{"compound": "Sc3VO7", "space_group": "C2221", "system": "electrons", "method": "HSE06 with spin–orbit coupling", "Seebeck coefficient at 300 K (doping 1e+18 per cm³) [μV/K]": -610, "Seebeck coefficient at 300 K (doping 1e+19 per cm³) [μV/K]": -413, "Seebeck coefficient at 300 K (doping 1e+20 per cm³) [μV/K]": -228, "Seebeck coefficient at 300 K (doping 1e+21 per cm³) [μV/K]": -89}
{"compound": "HfZrSnTe₆", "space_group": "P3m1", "method": "HSE06", "computed band gap [eV]": 0.00}
{"compound": "Ba₂Ga₅Sn₃", "space_group": "P4̄m2", "method": "r²SCAN", "field gradient Vzz (Ba) [×10²¹ V/m²]": 1.04, "field gradient's asymmetry (Ba)": 0.09, "quadrupole coupling size (Ba) [MHz]": 5.91, "highest NQR line (Ba) [MHz]": 2.96}
{"compound": "potassium orthogermanate (K₄GeO₄)", "space_group": "P2₁/c", "method": "r²SCAN", "mean electron effective mass [m_e]": 0.46}
{"compound": "Mg₂TaN₃", "space_group": "Cmc2₁", "system": "temperature: 300", "method": "Boltzmann equation in PET-MAD, on a structure that the potential relaxed and DFT didn't", "mean lattice thermal conductivity at 300 K by the Boltzmann equation in a learned potential [W/(m K)]": 33.45, "lattice thermal conductivity in its best direction at 300 K by the Boltzmann equation in a learned potential [W/(m K)]": 37.75, "lattice thermal conductivity in its worst direction at 300 K by the Boltzmann equation in a learned potential [W/(m K)]": 29.91, "ratio of the best direction's lattice thermal conductivity to the worst's at 300 K by the Boltzmann equation in a learned potential": 1.26, "mean lattice thermal conductivity with one isotope of each element at 300 K by the Boltzmann equation in a learned potential [W/(m K)]": 34.18, "mean width of the phonons, as a share of their frequency, at 300 K by the Boltzmann equation in a learned potential [%]": 0.62}
{"compound": "MgCd₂CuO₄", "space_group": "R3m", "method": "PBEsol+DMFT", "largest lasting moment of a d shell in the paramagnet [μB]": 0.930, "largest instantaneous moment of a d shell [μB]": 0.969}
{"compound": "MgScRhO₄", "space_group": "Imma", "system": "electrons in the conduction band", "method": "r²SCAN with spin–orbit coupling", "Seebeck coefficient at 900 K (doping 1e+18 per cm³) [μV/K]": -692, "Seebeck coefficient at 900 K (doping 1e+19 per cm³) [μV/K]": -496, "Seebeck coefficient at 900 K (doping 1e+20 per cm³) [μV/K]": -309, "Seebeck coefficient at 900 K (doping 1e+21 per cm³) [μV/K]": -153}
{"compound": "Sr₃CaRe₂N₆", "space_group": "P3̄m1", "method": "r²SCAN", "remark": "elastically unstable", "density [g/cm³]": 5.55}
{"compound": "Rb₆BaPb₈O₁₂", "space_group": "R3", "system": "temperature: 300", "method": "r²SCAN", "lattice thermal conductivity in its best direction at 300 K by the Boltzmann equation in r2SCAN [W/(m K)]": 0.85, "mean lattice thermal conductivity with one isotope of each element at 300 K by the Boltzmann equation in r2SCAN [W/(m K)]": 0.83, "share of the heat-carrying phonons' scattering that is by four-phonon collisions at 300 K by the Boltzmann equation in r2SCAN [%]": 9.5, "free path beyond which half of the heat is carried at 300 K by the Boltzmann equation in r2SCAN [nm]": 34.4, "lattice thermal conductivity along a at 300 K by the Boltzmann equation in r2SCAN [W/(m K)]": 0.85, "lattice thermal conductivity along b at 300 K by the Boltzmann equation in r2SCAN [W/(m K)]": 0.85}
{"compound": "Y₂Rh₅SnB₂", "space_group": "P4/mbm", "method": "r²SCAN", "volume [Å³/atom]": 14.8}
{"compound": "(1 1 1)-oriented TaZn₃ surface", "space_group": "Pm3̄m", "method": "the study of adsorption in BEEF-vdW (on RPBE's structures)", "spread of the adsorption energy of O over BEEF-vdW's ensemble [eV]": 0.21}
{"compound": "(3 0 2̄)-oriented Zn₄MnTe₅ surface", "space_group": "Cm", "system": "top layer Zn₄MnTe₅, then Zn₄MnTe₅, from the bulk band edges", "method": "HSE06", "surface electron affinity [eV]": 3.25}
{"compound": "SrCa₃Sn₄O₁₂", "space_group": "Pm", "system": "hole carriers", "method": "r²SCAN with spin–orbit coupling", "Seebeck coefficient at 600 K (doping 1e+18 per cm³) [μV/K]": 777, "Seebeck coefficient at 600 K (doping 1e+19 per cm³) [μV/K]": 579, "Seebeck coefficient at 600 K (doping 1e+20 per cm³) [μV/K]": 381, "Seebeck coefficient at 600 K (doping 1e+21 per cm³) [μV/K]": 192}
{"compound": "VMnRu₂", "space_group": "P4/mmm", "method": "r²SCAN", "log moment slope with log volume": 0.86, "hydrostatic bulk modulus [GPa]": 239}
{"compound": "C-terminated Ti₃AlC (001) (antiperovskite type)–Ti (0001) interface", "method": "r²SCAN+rVV10", "work of separation [J/m²]": 4.00, "work of adhesion (at most twice the metal's surface energy) [J/m²]": 4.00, "contact angle [degrees]": 48, "spacing [Å]": 1.78}
{"compound": "La₂Cu₃InGa₄", "space_group": "P4̄m2", "method": "r²SCAN", "electrons per atom (filled shells, Ga 4p)": 2.3, "band centre from the Fermi level (filled shells, Ga 4p) [eV]": -2.52}